First-principles data

Formula	Space group	Theory	r2SCAN gap with SOC [eV]
C18H14Cl4N2O6	P-1	r2SCAN + SOC	2.28
C18H20N2O4S2	#2	r2SCAN + SOC	3.17